When CoFe4SiB2 [I4/mcm, no. 140] is calculated with r2SCAN, the mean Bader atomic volume of iron is 10.0 Å^3, the mean Bader atomic volume of cobalt is 9.4 Å^3, the mean Bader atomic volume of silicon is 12.2 Å^3 and the mean Bader atomic volume of boron is 7.9 Å^3. When CuLi2F4 [P4122, no. 91] is calculated with r²SCAN+U, the mean Bader atomic volume of lithium is 3.0 Å^3, the mean Bader atomic volume of copper is 8.8 Å^3 and the mean Bader atomic volume of fluorine is 14.2 Å^3. When SnRh4Mn3 [I4/mmm, no. 139] is calculated with r2SCAN, the mean Bader atomic volume of manganese is 10.6 Å^3, the mean Bader atomic volume of rhodium is 17.6 Å^3 and the mean Bader atomic volume of tin is 14.9 Å^3. When ZnAu3 [I41/acd, no. 142] is calculated with r2SCAN, the mean Bader atomic volume of gold is 18.4 Å^3 and the mean Bader atomic volume of zinc is 11.2 Å^3. We ran r2SCAN on Sc5Cu3 [P4/mmm] and found that its mean Bader atomic volume of scandium is 15.2 Å^3 and its mean Bader atomic volume of copper is 25.3 Å^3. We ran r2SCAN on MnWSrP2 [I-4m2, no. 119] and found that its mean Bader atomic volume of strontium is 18.9 Å^3, its mean Bader atomic volume of tungsten is 17.5 Å^3, its mean Bader atomic volume of manganese is 11.9 Å^3 and its mean Bader atomic volume of phosphorus is 23.8 Å^3. When C14 Be2W is calculated with r2SCAN, the mean Bader atomic volume of tungsten is 21.8 Å^3 and the mean Bader atomic volume of beryllium is 4.7 Å^3. When Fe4P3O12 [C2/c, no. 15] is calculated with r²SCAN+U, the mean Bader atomic volume of iron is 10.1 Å^3, the mean Bader atomic volume of phosphorus is 2.7 Å^3 and the mean Bader atomic volume of oxygen is 14.1 Å^3. When YAgCs2F6 [Fm-3m, no. 225] is calculated with r2SCAN, the mean Bader atomic volume of cesium is 34.3 Å^3, the mean Bader atomic volume of silver is 19.2 Å^3, the mean Bader atomic volume of yttrium is 12.0 Å^3 and the mean Bader atomic volume of fluorine is 16.0 Å^3. When Zn3Pd4Ti [I4/mmm, no. 139] is calculated with r2SCAN, the mean Bader atomic volume of titanium is 9.5 Å^3, the mean Bader atomic volume of palladium is 17.3 Å^3 and the mean Bader atomic volume of zinc is 11.8 Å^3. We ran r2SCAN on SnCdSc [Cmmm, no. 65] and found that its mean Bader atomic volume of scandium is 13.0 Å^3, its mean Bader atomic volume of cadmium is 22.8 Å^3 and its mean Bader atomic volume of tin is 30.5 Å^3. We ran r2SCAN on InTl2LiF6 [Fm-3m, no. 225] and found that its mean Bader atomic volume of lithium is 3.2 Å^3, its mean Bader atomic volume of thallium is 25.2 Å^3, its mean Bader atomic volume of indium is 10.8 Å^3 and its mean Bader atomic volume of fluorine is 13.9 Å^3. When LaGeS3 [Pna21, no. 33] is calculated with r2SCAN, the mean Bader atomic volume of lanthanum is 21.0 Å^3, the mean Bader atomic volume of germanium is 14.2 Å^3 and the mean Bader atomic volume of sulfur is 26.5 Å^3. We ran r²SCAN+U on Fe2Cu3CaSb2O12 [Pn-3, no. 201] and found that its mean Bader atomic volume of calcium is 11.2 Å^3, its mean Bader atomic volume of copper is 9.8 Å^3, its mean Bader atomic volume of iron is 7.4 Å^3, its mean Bader atomic volume of antimony is 8.7 Å^3 and its mean Bader atomic volume of oxygen is 11.6 Å^3. When CuPt4Ni5 [C2/m, no. 12] is calculated with r2SCAN, the mean Bader atomic volume of nickel is 10.2 Å^3, the mean Bader atomic volume of platinum is 16.6 Å^3 and the mean Bader atomic volume of copper is 10.2 Å^3. We ran r2SCAN on Ag2TlCsF6 [R3, no. 146] and found that its mean Bader atomic volume of cesium is 34.6 Å^3, its mean Bader atomic volume of thallium is 15.8 Å^3, its mean Bader atomic volume of silver is 20.4 Å^3 and its mean Bader atomic volume of fluorine is 15.5 Å^3. We ran r2SCAN on CaFe6As4 [P-6m2] and found that its mean Bader atomic volume of calcium is 12.6 Å^3, its mean Bader atomic volume of iron is 12.1 Å^3 and its mean Bader atomic volume of arsenic is 20.4 Å^3. We ran r2SCAN on Al5Ag6 [P1, no. 1] and found that its mean Bader atomic volume of silver is 19.5 Å^3 and its mean Bader atomic volume of aluminum is 12.8 Å^3. We ran r2SCAN on Bi3Ni2 [R-3c, no. 167] and found that its mean Bader atomic volume of nickel is 14.3 Å^3 and its mean Bader atomic volume of bismuth is 27.4 Å^3. When C5H18Cl3N5O3RuS [P21, no. 4] is calculated with r²SCAN+rVV10, the mean Bader atomic volume of chlorine is 31.8 Å^3. We ran r2SCAN on PtPdRh [P3m1, no. 156] and found that its mean Bader atomic volume of rhodium is 14.1 Å^3, its mean Bader atomic volume of palladium is 14.3 Å^3 and its mean Bader atomic volume of platinum is 15.8 Å^3. We ran r2SCAN on Mo2Ti4C3As3 [C2/c, no. 15] and found that its mean Bader atomic volume of titanium is 8.8 Å^3, its mean Bader atomic volume of molybdenum is 13.0 Å^3, its mean Bader atomic volume of carbon is 12.2 Å^3 and its mean Bader atomic volume of arsenic is 20.1 Å^3. We ran r2SCAN on Cr2Bi6O15 [Ccc2, no. 37] and found that its mean Bader atomic volume of bismuth is 20.4 Å^3, its mean Bader atomic volume of chromium is 7.3 Å^3 and its mean Bader atomic volume of oxygen is 15.3 Å^3. When Al4Sc5 [P63/mcm, no. 193] is calculated with r2SCAN, the mean Bader atomic volume of scandium is 13.2 Å^3 and the mean Bader atomic volume of aluminum is 29.4 Å^3. We ran r²SCAN+rVV10 on RbCmPo2 [R-3m] and found that its mean Bader atomic volume of rubidium is 30.4 Å^3, its ⟨V_Bader⟩(Cm) is 23.6 Å^3 and its mean Bader atomic volume of polonium is 54.1 Å^3. When MgLa2S3 [P-3m1, no. 164] is calculated with r2SCAN, the mean Bader atomic volume of lanthanum is 22.4 Å^3, the mean Bader atomic volume of magnesium is 6.1 Å^3 and the mean Bader atomic volume of sulfur is 29.1 Å^3. When V5Li4O10 [P1, no. 1] is calculated with r²SCAN+U, the mean Bader atomic volume of lithium is 2.9 Å^3, the mean Bader atomic volume of vanadium is 7.6 Å^3 and the mean Bader atomic volume of oxygen is 12.9 Å^3. We ran r2SCAN on Zr8CuAl2 [P4/mmm] and found that its mean Bader atomic volume of zirconium is 20.0 Å^3, its mean Bader atomic volume of copper is 24.6 Å^3 and its mean Bader atomic volume of aluminum is 23.6 Å^3. When Cd2HgSe2S [Cmc21, no. 36] is calculated with r²SCAN+rVV10, the mean Bader atomic volume of mercury is 26.3 Å^3, the mean Bader atomic volume of cadmium is 21.6 Å^3, the mean Bader atomic volume of selenium is 33.5 Å^3 and the mean Bader atomic volume of sulfur is 28.1 Å^3. When lithium hypophosphite [C2/m, no. 12] is calculated with r²SCAN+rVV10, the mean Bader atomic volume of lithium is 3.0 Å^3, the mean Bader atomic volume of hydrogen is 10.9 Å^3, the mean Bader atomic volume of phosphorus is 4.9 Å^3 and the mean Bader atomic volume of oxygen is 20.0 Å^3. When Zr2NbB6 [P6/mmm] is calculated with r2SCAN, the mean Bader atomic volume of zirconium is 11.8 Å^3, the mean Bader atomic volume of niobium is 11.6 Å^3 and the mean Bader atomic volume of boron is 9.0 Å^3. We ran r2SCAN on post-aragonite strontium carbonate and found that its mean Bader atomic volume of strontium is 16.3 Å^3, its mean Bader atomic volume of carbon is 2.9 Å^3 and its mean Bader atomic volume of oxygen is 13.0 Å^3.